Computed values

According to DFT-r2SCAN, rhombohedral thallium hexafluoroarsenate (TlAsF6) in R-3 has an isochoric heat capacity CV at T = 50 K of 60.8 J/(mol K), an isochoric heat capacity CV at T = 100 K of 88.0 J/(mol K), an isochoric heat capacity CV at T = 200 K of 133.6 J/(mol K), an isochoric heat capacity CV at T = 298 K of 159.2 J/(mol K), an isochoric heat capacity CV at T = 600 K of 187.2 J/(mol K) and an isochoric heat capacity CV at T = 1000 K of 194.4 J/(mol K).
At the DFT-r2SCAN level, scotlandite (lead sulfite) (PbSO3) shows an isochoric heat capacity CV at T = 50 K of 33.0 J/(mol K), an isochoric heat capacity CV at T = 100 K of 57.5 J/(mol K), an isochoric heat capacity CV at T = 200 K of 79.5 J/(mol K), an isochoric heat capacity CV at T = 298 K of 93.5 J/(mol K), an isochoric heat capacity CV at T = 600 K of 113.0 J/(mol K) and an isochoric heat capacity CV at T = 1000 K of 120.0 J/(mol K).
At the PBEsol+DMFT level, tetragonal RuIrGa2 in P4/mmm shows an electronic heat capacity coefficient of 2.924 mJ/(mol K²).
According to PBEsol+DMFT, tetragonal AgCu2Cl4 in P-42m (at 2 GPa) has an electronic heat capacity coefficient of 30.653 mJ/(mol K²).
According to PBEsol+DMFT, rhombohedral Ti2SbS in R3m has an electronic heat capacity coefficient of 8.572 mJ/(mol K²).
According to r2SCAN, harmonic, cubic Fe7Ga4Al20 in Pm-3 has a high-to-low edge ratio of the lowest-lying vibrational band gap at the r2SCAN level (1 if no gap opens) of 1, a phonon zero-point energy computed with the r2SCAN functional of 47.8 meV/atom and a phonon entropy at 298 K calculated with r2SCAN of 756 J/(mol K).
According to PET-OMAD-S (machine-learned potential), L12 Ti3Al in Pm-3m has a softest optical mode frequency at q = 0 (negative if unstable) of 208.0 cm^-1, a mean coefficient of linear thermal expansion at T = 300 K of 9.717 ppm/°C, a mean Gruneisen parameter ⟨γ⟩ (300 K) of 1.278, a heat capacity Cp at 300 K of 92.80 J/(mol K) and a standard entropy at 298.15 K of 113.08 J/(mol K). In experiments on Ti3Al (P63/mmc), the linear thermal expansion coefficient is 12 10⁻⁶/K (296 to 1273 K).
At the PET-OMAD-S (machine-learned potential) level, TiRuIrGa in F-43m shows a softest optical mode frequency at q = 0 (negative if unstable) of 192.4 cm^-1, a mean coefficient of linear thermal expansion at T = 300 K of 7.853 ppm/°C, a mean Gruneisen parameter ⟨γ⟩ (300 K) of 1.918, a heat capacity Cp at 300 K of 93.68 J/(mol K) and a standard entropy at 298.15 K of 116.60 J/(mol K).
At the DFT-r2SCAN level, orthorhombic Lu3Ir2Ge3 in Cmcm shows a formation energy relative to the convex hull of 2 meV/atom, a cohesive energy (E_coh) of 5.84 eV per atom, a density of states at the Fermi energy of 0.34 per eV per atom, an unrenormalised electronic heat capacity coefficient of 6.48 mJ/(mol K²), a density of 12.29 g cm⁻³ and an energy of formation including the spin-orbit interaction of -0.982 eV per atom.
According to DFT-r2SCAN, hexagonal Ti6Si2B in P-62m has a formation energy relative to the convex hull of 0.0 meV/atom, a cohesive energy (E_coh) of 5.54 eV per atom, a density of states at the Fermi energy of 0.52 per eV per atom, an unrenormalised electronic heat capacity coefficient of 10.89 mJ/(mol K²) and a density of 4.48 g cm⁻³.
According to DFT-r2SCAN, WMo8 in I4/mmm has a formation energy relative to the convex hull of 5 meV/atom, a cohesive energy (E_coh) of 5.89 eV per atom, a density of states at the Fermi energy of 0.56 per eV per atom, an unrenormalised electronic heat capacity coefficient of 11.88 mJ/(mol K²), a density of 11.2 g cm⁻³ and an energy of formation including the spin-orbit interaction of 0.006 eV per atom.
According to r2SCAN, harmonic, at constant volume, orthorhombic Pt6AuZn5 in Immm has a r²SCAN-calculated harmonic lattice heat capacity Cv at 298 K of 288 J/(mol K).
At the DFT-r2SCAN level, orthorhombic magnesium metasilicate perovskite (MgSiO3) shows an isochoric heat capacity CV at T = 50 K of 2.5 J/(mol K), an isochoric heat capacity CV at T = 100 K of 17.0 J/(mol K), an isochoric heat capacity CV at T = 200 K of 54.5 J/(mol K), an isochoric heat capacity CV at T = 298 K of 80.5 J/(mol K), an isochoric heat capacity CV at T = 600 K of 110.0 J/(mol K) and an isochoric heat capacity CV at T = 1000 K of 119.0 J/(mol K). In experiments on it, the heat capacity is 79.88 J/(mol K) (perovskite (orthorhombic), 298 K).
According to DFT-r2SCAN, cubic V6IrPd in Pm-3 has a formation energy relative to the convex hull of 14 meV/atom, a cohesive energy (E_coh) of 5.26 eV per atom, a density of states at the Fermi energy of 1.06 per eV per atom, an unrenormalised electronic heat capacity coefficient of 19.92 mJ/(mol K²), a density of 9.27 g cm⁻³ and an energy of formation including the spin-orbit interaction of -0.355 eV per atom.
At the DFT-r2SCAN level, Hf4Co7Ge6 in Im-3m shows a formation energy relative to the convex hull of 0.0 meV/atom, a cohesive energy (E_coh) of 5.32 eV per atom, a density of states at the Fermi energy of 0.37 per eV per atom, an unrenormalised electronic heat capacity coefficient of 15.0 mJ/(mol K²), a density of 10.93 g cm⁻³ and an energy of formation including the spin-orbit interaction of -0.505 eV per atom.
According to r2SCAN+rVV10, monoclinic K2PaNpSe4 in P2/m has a formation energy relative to the convex hull of 19 meV/atom, a cohesive energy (E_coh) of 4.73 eV per atom, a density of states at the Fermi energy of 0.32 per eV per atom, an unrenormalised electronic heat capacity coefficient of 6.08 mJ/(mol K²), a density of 6.06 g cm⁻³ and an energy of formation including the spin-orbit interaction of -1.650 eV per atom.
At the DFT-r2SCAN level, tetragonal SrRhGa6 in P4/mmm shows a formation energy relative to the convex hull of 18 meV/atom, a cohesive energy (E_coh) of 3.53 eV per atom, a density of states at the Fermi energy of 0.33 per eV per atom, an unrenormalised electronic heat capacity coefficient of 6.16 mJ/(mol K²) and a density of 6.62 g cm⁻³.
At the r2SCAN+rVV10 level, monoclinic SbTe5 in P2/m shows a formation energy relative to the convex hull of 67 meV/atom, a cohesive energy (E_coh) of 2.54 eV per atom, a density of states at the Fermi energy of 0.46 per eV per atom, an unrenormalised electronic heat capacity coefficient of 6.54 mJ/(mol K²), a density of 6.64 g cm⁻³ and an energy of formation including the spin-orbit interaction of 0.015 eV per atom.
At the DFT-r2SCAN level, cubic Mn5GaS8 in F-43m shows a formation energy relative to the convex hull of 32 meV/atom, a cohesive energy (E_coh) of 3.97 eV per atom, a density of states at the Fermi energy of 0.41 per eV per atom, an unrenormalised electronic heat capacity coefficient of 13.6 mJ/(mol K²) and a density of 3.78 g cm⁻³.
According to r2SCAN+rVV10, monoclinic Ta2NbTe6 in C2/m has a formation energy relative to the convex hull of 7 meV/atom, a cohesive energy (E_coh) of 4.74 eV per atom, a density of states at the Fermi energy of 0.40 per eV per atom, an unrenormalised electronic heat capacity coefficient of 8.46 mJ/(mol K²), a density of 8.22 g cm⁻³ and an energy of formation including the spin-orbit interaction of -0.462 eV per atom.
At the PBEsol+DMFT level, cubic In4Co4BiSb3 in P-43m (+1% [110] uniaxial strain) shows an electronic heat capacity coefficient of 16.60 mJ/(mol K²).
At the r2SCAN+rVV10, harmonic level, tetragonal SrCoSi in P4/nmm shows a high-to-low edge ratio of the lowest-lying vibrational band gap at the r2SCAN level (1 if no gap opens) of 1.37, a phonon zero-point energy computed with the r2SCAN functional of 41.2 meV/atom and a phonon entropy at 298 K calculated with r2SCAN of 86.1 J/(mol K).
According to DFT-r2SCAN, BaNi2Zn in Pmma has a formation energy relative to the convex hull of 18 meV/atom, a cohesive energy (E_coh) of 3.33 eV per atom, a density of states at the Fermi energy of 0.61 per eV per atom, an unrenormalised electronic heat capacity coefficient of 5.80 mJ/(mol K²) and a density of 6.56 g cm⁻³.
At the DFT-r2SCAN level, La2Au3ZnSn4 in P-4m2 shows a formation energy relative to the convex hull of 10 meV/atom, a cohesive energy (E_coh) of 3.89 eV per atom, a density of states at the Fermi energy of 0.28 per eV per atom, an unrenormalised electronic heat capacity coefficient of 6.6 mJ/(mol K²), a density of 9.69 g cm⁻³ and an energy of formation including the spin-orbit interaction of -0.642 eV per atom.